Computed values

Calculations on Al₃AsIn₄P₆ in R3m, rhombohedral with PET-OMat-S (machine-learned potential) (remark: without LO-TO splitting) yield a maximum zone-center phonon frequency (no LO-TO splitting) of 433 cm^-1.

Calculations on a random alloy of W₀.₅Ta₀.₅S₂ in R3m, rhombohedral with r²SCAN+rVV10 yield a formation energy of -1.06 eV/atom.

With HSEsol, we obtain for K₂NbO₆Ta in Imm2, orthorhombic a theoretical band gap of 3.43 eV. When KTa0.5Nb0.5O3 (alloy) is measured, the band gap is 3.6 eV.

With DFT-r2SCAN, we obtain for Ba₃Lu₂O₅Se in P4/mmm, tetragonal an average net Bader charge per Ba atom of 1.50 e, an average net Bader charge per Lu atom of 2.11 e, an average net Bader charge per O atom of -1.45 e and an average net Bader charge per Se atom of -1.45 e.

With r²SCAN+rVV10, we obtain for Ga₂Se₃TeZn in P1, triclinic (at 300 K) a frequency at which the normalised accumulated lattice thermal conductivity reaches 50% of 39 cm^-1 and a frequency at which the normalised accumulated lattice thermal conductivity reaches 90% of 72 cm^-1.

Calculations on Br₈Fe₂Hg in C2/m, monoclinic with r²SCAN+U+rVV10 yield an average Bader volume of Hg of 21.1 Å^3, an average Bader volume of Fe of 12.3 Å^3 and an average Bader volume of Br of 37.0 Å^3.

With r²SCAN+U, we obtain for K2PuBr5 in Pnma an average Bader volume of K of 21.8 Å^3, an average Bader volume of Pu of 21.4 Å^3 and an average Bader volume of Br of 39.0 Å^3.

Calculations on La on Hg's site in Cu2HgIn2S5 in Cm (in the growth that favours it most) with r²SCAN with HSE06 band edges yield a formation energy in the +1 charge state with the Fermi level at the valence band maximum of 1.10 eV and a formation energy in the 0 charge state with the Fermi level at the valence band maximum of 1.83 eV.